Al2GeTe [I-42d, tetragonal], Be atom occupying an Al lattice site by the study of a defect (r²SCAN+rVV10, against HSE06's band edges) => dopant formation energy at mid-gap 0.69 eV